First-principles data

Task: estimate the HISS result for HfTiIn (P4/nmm).
Answer: unit cell volume (6 atoms) 127.9 Å³

Task: estimate the GFN1-xTB (tight binding) result for AlIn₄N₅ (C2/m, monoclinic).
Answer: unit cell volume (20 atoms) 270.6 Å³

Task: estimate the PET-OMAD-S (machine-learned potential) result for GeMoO₄ (I4̄m2, tetragonal).
Answer: unit cell volume 141.2 Å³, number of atoms in the cell 12 and volume per atom 11.76 Å³

Q: What does PET-OMAD-S (machine-learned potential) give for PtPd2 (I4/mmm)?
A: The unit cell volume is 87.92 Å³ and the number of atoms in the cell is 6.

Task: estimate the PBE+U result for CoCrLi₂O₄ (Imma, orthorhombic).
Answer: unit cell volume 275.8 Å³ and number of formula units Z 4

Q: What does SevenNet-0 (machine-learned potential) give for P₄Sr₃ (Fdd2, orthorhombic)?
A: The unit cell volume is 1476 Å³, the number of formula units Z is 8 and the volume per atom is 26.36 Å³.

Task: estimate the PET-OMat-S (machine-learned potential) result for AlLa₅O₉ (P3m1, trigonal).
Answer: unit cell volume (15 atoms) 231.9 Å³

Task: estimate the DFT (PBEsol) result for NiPt₂Ti₃ (P2₁/m, monoclinic).
Answer: unit cell volume (Z = 2) 176.0 Å³

Task: estimate the r2SCAN+rVV10 result for CrCs₃S₄ (Cm, monoclinic).
Answer: unit cell volume (16 atoms) 515.7 Å³

Q: What does DFT (PBE) give for LaAlO3 (P-6m2)?
A: The unit cell volume is 84.92 Å³, the number of atoms in the cell is 5 and the volume per atom is 16.98 Å³.

Task: estimate the GAM result for ZrPd2Mg (P63/mmc).
Answer: unit cell volume 150.2 Å³ and number of atoms in the cell 8

Q: What does HSEsol give for CdHg₂Te₃ (Cmc2₁, orthorhombic)?
A: The unit cell volume is 816.9 Å³ and the number of formula units Z is 4.

Q: What does DFT (PBEsol) give for Cd₄Pb₂Se₃Te₃ (P3m1, trigonal)?
A: The unit cell volume is 412.6 Å³ and the number of formula units Z is 1.

Q: What does DFT (PBEsol) give for B19 WIr (Pmma)?
A: The unit cell volume is 58.99 Å³, the number of formula units Z is 2 and the volume per atom is 14.75 Å³.

Task: estimate the hybrid DFT (HSE06) result for spinel O₄SiZn₂.
Answer: unit cell volume (56 atoms) 542.1 Å³ and volume per atom 9.680 Å³

Q: What does PET-MAD-S 1.6 (machine-learned potential) give for Se₁₀Ta₃V (Cm, monoclinic)?
A: The unit cell volume (28 atoms) is 825.3 Å³.